Simulation summary

Q: What does r2SCAN give for Hg3Cd4Te6I2 in Cm?
A: The calculated density is 6.24 g/cm^3, the energy relative to the most stable decomposition products is 26 meV per atom and the E_coh per atom is 1.88 eV atom⁻¹.